BaP2TeO8 (C2/m) was studied in r2SCAN, where its elastic constant (C44) equals 36.2 GPa, its elastic constant (C55) equals 31.6 GPa, its elastic constant (C66) equals 23.9 GPa, its elastic constant (C15) equals -10.1 GPa, its elastic constant (C25) equals -14.0 GPa and its elastic constant (C35) equals -14.0 GPa.